{"formula": "Na₃AgS₂", "sg": "Ibam", "case": "gap: HSE06, wavelength: 2000, thickness: 500", "xc": "an independent-particle absorption spectrum (r2SCAN+rVV10, shifted to HSE06's gap)", "calculated energy of the absorption threshold above the fundamental gap [eV]": 0.50, "polarization-dependent absorption edge shift [eV]": 0.16}
{"formula": "KHg₂InO₄", "sg": "C2/m", "case": "gap: HSE06, wavelength: 589, thickness: 500", "xc": "an independent-particle absorption spectrum (r2SCAN, shifted to HSE06's gap)", "calculated energy of the absorption threshold above the fundamental gap [eV]": 0.66, "n at 589 nm": 2.07, "birefringence Δn at 589 nm": 0.404}
{"formula": "ZnNH", "sg": "Cc", "case": "gap: G0W0, wavelength: 589, thickness: 500", "xc": "an independent-particle absorption spectrum (r2SCAN, shifted to G0W0's gap)", "calculated energy of the absorption threshold above the fundamental gap [eV]": 0.02, "n at 589 nm": 2.13, "birefringence Δn at 589 nm": 0.218}
{"formula": "Na₂PdTe₂", "sg": "Cmc2₁", "case": "gap: own, wavelength: 2000, thickness: 500", "xc": "r²SCAN", "calculated energy of the absorption threshold above the fundamental gap [eV]": 0.53, "calculated Kane energy at the minimum direct band gap [eV]": 0.91, "polarization-dependent absorption edge shift [eV]": 0.13, "linear absorption coefficient at a wavelength of 2000 nm [per μm]": 0.00, "theoretical maximum solar cell efficiency for a film 500 nm thick [%]": 14.2}
{"formula": "Cs2Sn2S5", "sg": "P-43m", "case": "gap: G0W0, wavelength: 589, thickness: 500", "xc": "an independent-particle absorption spectrum (r2SCAN+rVV10, shifted to G0W0's gap)", "calculated energy of the absorption threshold above the fundamental gap [eV]": 0.19, "n at 589 nm": 1.93, "birefringence Δn at 589 nm": 0.000}
{"formula": "Hf(AsO4)Cl", "sg": "P4/nmm", "case": "gap: HSE06, wavelength: 589, thickness: 500", "xc": "an independent-particle absorption spectrum (r2SCAN, shifted to HSE06's gap)", "calculated energy of the absorption threshold above the fundamental gap [eV]": 0.75, "polarization-dependent absorption edge shift [eV]": 0.01, "linear absorption coefficient at a wavelength of 589 nm [per μm]": 0.00, "theoretical maximum solar cell efficiency for a film 500 nm thick [%]": 0.0, "n at 589 nm": 1.80, "birefringence Δn at 589 nm": 0.043}
{"formula": "TaNbTe2I2", "sg": "Cm", "case": "gap: HSE06, wavelength: 1064, thickness: 500", "xc": "an independent-particle absorption spectrum (r2SCAN+rVV10, shifted to HSE06's gap)", "calculated energy of the absorption threshold above the fundamental gap [eV]": 0.05}
{"formula": "Sc₂(CN₂)₃", "sg": "P6₃/mcm", "case": "gap: HSE06, wavelength: 589, thickness: 500", "xc": "an independent-particle absorption spectrum (r2SCAN, shifted to HSE06's gap)", "calculated energy of the absorption threshold above the fundamental gap [eV]": 0.19, "n at 589 nm": 2.12, "birefringence Δn at 589 nm": 0.948}